With r2SCAN+U, we obtain for dititanium trioxide (I4₁/amd, #141) a density of 4.41 g/cm³, a ΔE vs. competing phases of 172 meV per atom and an electronic DOS g(EF) of 0.14 per eV per atom. As measured, Ti2O3 (trigonal, R-3c) has a density of 4.6 g/cm³. Calculations on Sr2YPaP4 (P2/m) with r2SCAN+rVV10 shifted to the HSE06 gap yield a calculated absorption onset energy minus bandgap of 0.19 eV, a photon energy hν at the 10 per micron onset of direct absorption of 1.59 eV, an α_dir(589 nm) of 34 per μm and an ideal solar conversion efficiency of a 0.5 micron thick PV cell without phonon-assisted absorption of 22.0 %. With HSE06 + SOC, we obtain for valence-band holes in cristobalite-like boron orthophosphate a Seebeck coefficient (1e+18 cm⁻³ doping, 300 K) of 819 uV/K, a Seebeck coefficient (1e+19 cm⁻³ doping, 300 K) of 621 uV/K, a Seebeck coefficient (1e+20 cm⁻³ doping, 300 K) of 423 uV/K and a Seebeck coefficient (1e+21 cm⁻³ doping, 300 K) of 231 uV/K. With r2SCAN+rVV10, we obtain for SnAuSe₂ (R3̄m, #166) a Vzz at the Sn nucleus of 1.43 ×10²¹ V/m², an electric field gradient asymmetry η at the tin nucleus of 0.00, a Vzz at the Se nucleus of 5.27 ×10²¹ V/m² and an electric field gradient asymmetry η at the selenium nucleus of 0.00. With r²SCAN, we obtain for titanium nickelide (I4₁/amd, #141) an E_f of -0.30 eV per atom. In experiments on TiNi (B2, Pm-3m), the formation enthalpy is -68 kJ/mol. With r²SCAN, we obtain for Ca2Ag12Al5 (R-3m) a Vzz at the Ca nucleus of 1.24 ×10²¹ V/m², an electric field gradient asymmetry η at the calcium nucleus of 0.00, a Ca quadrupolar coupling constant CQ (absolute value) of 1.22 MHz and a highest Ca NQR frequency of 0.262 MHz. Calculations on valence-band holes in ordered GeSe₀.₅S₁.₅ (Cm, #8) with r2SCAN + SOC yield a Seebeck coefficient (1e+18 cm⁻³ doping, 300 K) of 658 uV/K, a Seebeck coefficient (1e+19 cm⁻³ doping, 300 K) of 460 uV/K, a Seebeck coefficient (1e+20 cm⁻³ doping, 300 K) of 267 uV/K and a Seebeck coefficient (1e+21 cm⁻³ doping, 300 K) of 103 uV/K. Calculations on C₅H₆NO₇V₃ (P2₁, #4) with r2SCAN+rVV10 shifted to the HSE06 gap yield a long-wavelength refractive index of 1.90, a clamped-ion dielectric permittivity ε(∞) of 3.59, a refractive index n (λ = 589 nm) of 1.97, an optical anisotropy Δn in the long-wavelength limit of 0.127, a refractive-index anisotropy at 589 nm of 0.096 and a νd of 13. With RPA@r2SCAN, we obtain for LaPt2Al2B (P4/mmm) an E_f of -0.69 eV per atom. Calculations on the 193Ir Mössbauer spectrum of Ca2Rh3Ir (P63/mmc) with r²SCAN yield a δIS (Ir, rel. to Ir metal) of 1.27 mm/s. With r²SCAN, we obtain for Cu₂PO₄ (P1̄, #2) (remark: without LO-TO splitting) a highest optical phonon frequency at Γ of 1154 cm⁻¹. With r2SCAN + SOC, we obtain for Pt₃Co₃Fe₂ (Pmmm, #47) a spin magnetization μ₀M of 1.47 T. With r²SCAN, we obtain for In₃Ag₂Ca₂ (C2/m, #12) a width of the hyperbolic region of 0.00 eV and a mean interband ε″ (800–2500 nm) of 41. Calculations on Zn₂Mg₅Ca (Immm, #71) with r²SCAN yield a 450 nm reflectance of 75 %, a 550 nm reflectance of 76 %, a 633 nm reflectance of 75 % and a 650 nm reflectance of 76 %. Calculations on Ba6Sr8Ca (R-3) with r²SCAN yield a dE_g/dP of 12.0 meV/GPa, a calculated V(dE_g/dV) of -0.12 eV, a calculated dE_g^dir/d ln V of 0.27 eV, a volume dependence of the magnetic moment, ∂ln m/∂ln V of 0.11 and a bulk modulus under hydrostatic loading of 10.0 GPa. Calculations on valence-band holes in CaSr₅Te₆ (C2/m, #12) with HSE06 + SOC yield a Seebeck coefficient (1e+18 cm⁻³ doping, 600 K) of 550 uV/K, a Seebeck coefficient (1e+19 cm⁻³ doping, 600 K) of 353 uV/K, a Seebeck coefficient (1e+20 cm⁻³ doping, 600 K) of 170 uV/K and a Seebeck coefficient (1e+21 cm⁻³ doping, 600 K) of 52 uV/K. Calculations on conduction-band electrons in ScCuSrS₃ (Cmcm, #63) with r2SCAN + SOC (remark: The undoped crystal's own electrons and holes change the coefficient by 10 μV/K or more up to 10¹⁸ per cm³ at 900 K, and the second set's often at heavier doping and lower temperature too. Those values hang on the gap, and on giving electrons and holes the same relaxation time. r2SCAN usually makes a gap too narrow) yield a largest ratio of power factor to scattering time at 300 K of 4.4 ×10¹⁰ W/(m K² s), a largest ratio of power factor to scattering time at 600 K of 13 ×10¹⁰ W/(m K² s) and a largest ratio of power factor to scattering time at 900 K of 25 ×10¹⁰ W/(m K² s). With r2SCAN + SOC, we obtain for anticotunnite dimagnesium silicide (remark: The undoped crystal's own electrons and holes change the coefficient by 10 μV/K or more up to 10²¹ per cm³ at 300 K, up to 10²¹ at 600 K and up to 10²¹ at 900 K, and the second set's often at heavier doping and lower temperature too. Those values hang on the overlap, and on giving electrons and holes the same relaxation time. r2SCAN can close a real gap) a σcc/τ at zero doping and T = 300 K of 71 ×10¹⁸ per Ω m s, a σcc/τ at zero doping and T = 600 K of 75 ×10¹⁸ per Ω m s and a σcc/τ at zero doping and T = 900 K of 81 ×10¹⁸ per Ω m s. Calculations on NbMnBa₂O₆ (C2/c, #15) with r2SCAN+U yield a Vzz at the Ba nucleus of 3.19 ×10²¹ V/m², an electric field gradient asymmetry η at the barium nucleus of 0.87, a Ba quadrupolar coupling constant CQ (absolute value) of 18.2 MHz, a highest Ba NQR frequency of 10.2 MHz, a Vzz at the Mn nucleus of -3.14 ×10²¹ V/m² and an electric field gradient asymmetry η at the manganese nucleus of 0.42. With r2SCAN+U, we obtain for V₂FeO₅ (Cmcm, #63) a bulk modulus K of 192 GPa. With r²SCAN, we obtain for NdP₃O₉·3H₂O (P6̄, #174) a powder d_eff of 0.16 pm/V, a maximum second-order NLO coefficient d for co-polarized fundamental and SH waves of 0.24 pm/V and a Miller's delta of 0.046 pm/V. With r²SCAN, we obtain for CaNi3Se4 (Imm2) a V/N of 18.7 A^3/atom. Calculations on LiSrUBr6 (P-31c) with r2SCAN+U yield an E_f of -1.97 eV per atom. Calculations on NaSb (P2₁/c, #14) with GGA-PBEsol yield an effective mass of electrons of 0.23 m0. Calculations on InGeTe₃ (P3̄1m, #162) with r2SCAN+rVV10 yield a maximum acousto-optical figure of merit n⁶p²/(ρv³) for longitudinal sound waves of 4462.4 10⁻¹⁵ s³/kg, a highest value of the Brillouin figure n⁷p²/(ρv) of 10367.9 10⁻⁹ m² s/kg, a pressure coefficient of the mean refractive index of 140.29 10⁻³ per GPa and a largest stress-optical coefficient of 213.76 per TPa. With r2SCAN+U, we obtain for AgCoPO4 (I-4) a TN of 1.9 K, a mean-field transition temperature TMF of 2.6 K, a Curie–Weiss temperature of -3.0 K, a total magnon bandwidth W_mag of 0.48 meV, a maximum magnon velocity v_max of 0.27 km/s and a magnon velocity (minimum) of 0.16 km/s. Calculations on Zn₃Cu₂PtHf₃ (P6̄2m, #189) with r²SCAN yield a Cu quadrupolar coupling constant CQ (absolute value) of 17.1 MHz, a highest Cu NQR frequency of 8.56 MHz, a Vzz at the Zn nucleus of -1.20 ×10²¹ V/m², an electric field gradient asymmetry η at the zinc nucleus of 0.94, a Zn quadrupolar coupling constant CQ (absolute value) of 3.53 MHz and a highest Zn NQR frequency of 0.944 MHz. Calculations on Pnnm RuP2(010) on R-3c LaAlO3(11-20) with r2SCAN+rVV10 yield a W_sep of 1.49 J/m^2, a minimum atom–atom distance between film and substrate of 2.22 Å and an interface dipole potential step ΔV of 0.51 eV. With r²SCAN, we obtain for Ga₄Pd₂Y₃ (C2/m, #12) a closest Pd–Ga contact distance of 2.50 Å and a closest Y–Ga contact distance of 2.90 Å. Calculations on PbMg₂S₃ (P3̄m1, #164) with HSE yield an E_f of -1.19 eV per atom. With r²SCAN, we obtain for Tl₄Ru₇Pr₂₃ (P6₃mc, #186) (remark: 4f moments left out) a net magnetic moment μ of 0.02 Bohr magnetons per atom. With r²SCAN, we obtain for In₃Ta₃O₁₂B₂ (P6̄2m, #189) an effective mass of electrons in the (001) plane of 0.82 m0 and a c-axis electron effective mass of 0.56 m0.